According to HSE06 hybrid DFT, Mo2ReTe8V [Imm2, orthorhombic] (+2% biaxial strain parallel to (010), zero out-of-plane strain) has a calculated direct gap Eg,dir of 1.022 eV.
At the r2SCAN meta-GGA level, F4MoO2Rb2 [Cmc2_1, orthorhombic] shows a ΔE(VB1–VB2) of 0.00 eV.
At the r2SCAN meta-GGA level, kurgantaite SrCaB5O9Cl·H2O shows a hull distance of 0.0 meV/atom, a cohesive energy (E_coh) of 6.05 eV/atom and a mass per unit volume of 3.02 g cm⁻³.
At the r2SCAN meta-GGA level, NbWZr7(12-32) [R3, rhombohedral] shows a specific surface energy of 1.76 J m-2.
According to r2SCAN+U, scheelite-type europium(II) tungstate has an average europium spin moment with its induced spin polarisation included of 6.99 μ_B.
At the r2SCAN meta-GGA level, YSc2Ru [P4/mmm] shows a ⟨q_Bader⟩(Y) of -0.04 e, a ⟨q_Bader⟩(Sc) of 1.17 e and a ⟨q_Bader⟩(Ru) of -2.31 e.
According to r2SCAN+rVV10, the cubic BN(110)/cubic Fe(110) interface (remark: this method missed its lab check) has an out-of-plane high-frequency dielectric constant of the film of 4.48.
At the r2SCAN+rVV10 shifted to the HSE06 gap level, Ho2I2Si [R-3m, rhombohedral] (remark: 4f levels left out) shows a calculated energy difference ΔE (absorption onset minus band gap) of 0.45 eV, a lowest photon energy with direct absorption coefficient α_dir ≥ 10 μm⁻¹ of 0.85 eV and an ideal solar cell efficiency for a 0.5 μm thick absorber with direct absorption only of 6.4 %.
At the r2SCAN meta-GGA level, BaCu3Zn9 [C2/m, monoclinic] shows an ε′(633 nm) of -14 and an imaginary part of the relative permittivity at 633 nm of 21.
According to HSE06 hybrid DFT, Ca3Fe2O12W2 [R3m, rhombohedral] has a largest unsigned sphere-projected magnetic moment among iron sites of 4.05 μ_B and a largest unsigned sphere-projected magnetic moment among oxygen sites of 0.11 μ_B.
At the SCAN+rVV10 level, the point defect Pb_Ga in CGaV2 [P6_3/mmc, hexagonal] (substituted fraction x = 1/8) (remark: doubtful: it includes the strain energy of another functional's geometry) shows a substitution energy of 1.63 eV.
At the r2SCAN+rVV10 level, Mn2RhS6 [C2/m] shows an on-site magnetic moment m_Mn of 2.97 μ_B and an on-site magnetic moment m_Rh of -0.10 μ_B.
At the r2SCAN meta-GGA level, CoHfTa [Ima2, orthorhombic] shows a ⟨q_Bader⟩(Hf) of 1.18 e, a ⟨q_Bader⟩(Ta) of 0.28 e and a ⟨q_Bader⟩(Co) of -1.47 e.
According to HSE06 hybrid DFT, AlCa2MoO5 [Cc, monoclinic] has a calculated band-gap energy of 2.22 eV.
At the r2SCAN+U level, B2CeClO4 [P-1, triclinic] shows a largest phonon frequency in the Brillouin zone of 1565 cm^-1, a frequency of the highest longitudinal optical (LO) mode at the Γ point of 1550 cm^-1, a mean phonon frequency of 528 cm^-1, a first-moment Debye temperature of 1012 K, a width of the largest phonon bandgap of 107 cm^-1 and a vibrational energy at 0 K of 98.1 meV/atom.
At the r2SCAN+U level, BiNbNiO6Pb [R3, rhombohedral] shows a mass per unit volume of 8.51 g cm⁻³.
At the DFT (PBEsol) level, the neutral point defect V_Ba (next to 1 Ag and 2 Au) in AgAu5Ba8 [I-4, tetragonal] (supercell size: 28 atoms, reference: pure elements) shows a ΔEf of 1.11 eV.
At the r2SCAN+U level, Fe4O9Ti2 [P1, triclinic] shows a mass per unit volume of 4.89 g cm⁻³ and an energy above the lowest-energy combination of other phases of 8 meV/atom.
At the r2SCAN+rVV10 with HSE06 band edges level, the point defect As_Cu in AsCuO4 [C2/m, monoclinic] (remark: further charges may be stable) shows a double donor level (+2/+1) above Ev of 1.28 eV, a double donor level (+2/+1) below Ec of 0.87 eV, a donor level (+1/0) above Ev of 1.52 eV and a donor level (+1/0) below Ec of 0.63 eV.
According to r2SCAN meta-GGA, BaBe2O4Zn [P-62c, hexagonal] has a volume per atom of 12.1 Å³ per atom.
According to r2SCAN+rVV10, AmBr6Na3 [R3, rhombohedral] has a mean atoms-in-molecules (AIM) basin volume for Na of 9.6 Å^3, a mean atoms-in-molecules (AIM) basin volume for Am of 20.9 Å^3 and a mean atoms-in-molecules (AIM) basin volume for Br of 42.2 Å^3.
According to r2SCAN meta-GGA, PtSb2Sc6 [P-62m, hexagonal] has a net magnetic moment μ of 0.47 Bohr magnetons per atom.
At the r2SCAN with HSE06 band edges level, the point defect V_Ti in AsRh2SbTi2 [Pm, monoclinic] (1b site (0.63, 0.5, 0.88)) (remark: further charges may be stable) shows a double acceptor level (−1/−2) above Ev of 0.48 eV, a double acceptor level (−1/−2) below Ec of 1.01 eV, a triple acceptor level (−2/−3) above Ev of 0.55 eV, a triple acceptor level (−2/−3) below Ec of 0.95 eV, a transition level (−3/−4) above Ev of 0.62 eV and a transition level (−3/−4) below Ec of 0.88 eV.
At the DFT (PBEsol) level, O3PbZn2 [Immm, orthorhombic] (remark: doubtful) shows a harmonic average of the effective mass of holes over crystal directions of 0.898 m₀.
According to r2SCAN meta-GGA, a (100) slab of La2Si2O7 (lanthanum disilicate) [C2/m, monoclinic] has a specific surface energy of 0.89 J m-2.
According to HSE06 hybrid DFT, Te3Y4 [I-43d, cubic] has a calculated Eg^SOC of 0.00 eV.
At the r2SCAN meta-GGA level, MnMoNb2 [Fm-3m, cubic] shows an on-site magnetic moment m_Nb of -0.40 μ_B, an on-site magnetic moment m_Mo of 0.18 μ_B and an on-site magnetic moment m_Mn of 1.63 μ_B.
According to r2SCAN+rVV10, Ba2GeS2Se2 [P2_1/m, monoclinic] (temp. 300 K) has a κL of 1.3 W/(m·K), a lattice thermal conductivity without isotope scattering of 1.3 W/(m·K), a lattice contribution to the thermal conductivity with 100 nm grains of 0.99 W/(m·K), a thermal diffusivity due to phonons of 0.95 mm²/s, an isochoric volumetric heat capacity of 1.34 MJ/(m³ K) and a Cv-weighted anharmonic phonon linewidth as % of frequency of 2.5.
According to HSE06 hybrid DFT, WCl3 (tungsten(III) chloride) [R-3c, rhombohedral] (remark: doubtful: a missing or small moment may come from starting with too little spin, or none) has a calculated band-gap energy of 0.00 eV.
According to HSE06 hybrid DFT, the V_O-Sb_Sn associate in rutile tin dioxide [P4_2/mnm, tetragonal] (remark: shallow levels aren't counted) has a most positive stable charge state of 3 e and a minimum stable defect charge q of 1 e.
At the r2SCAN meta-GGA level, Sc5Zr3 [Pmn2_1, orthorhombic] shows an electronic DOS at the Fermi energy of 1.23 per eV per atom.
At the r2SCAN meta-GGA level, Ni3Pt4Ta [I4/mmm, tetragonal] shows a plasma frequency of 2.84 eV, a root-mean-square Fermi velocity of 2.64 ×10⁵ m/s, a product of resistivity and mean free path of 17.9 ×10⁻¹⁶ Ω m², a minimum unscreened plasma frequency of 2.28 eV, a highest plasma frequency ωp in any direction of 3.09 eV and an electrical resistivity times electron mean free path (ρ·λ) for transport along the best axis of 15.5 ×10⁻¹⁶ Ω m².